First-principles data

BaCr4S7 (P21/c), at 300 K
functional: r2SCAN
lattice thermal conductivity κ_L of an individual 100 nm crystallite along the a axis: 1.1 W/(m·K)
intragranular κ_lat along the b axis (grain size 100 nm): 0.95 W/(m·K)
κ_L along c in a single 100 nm grain: 1.8 W/(m·K)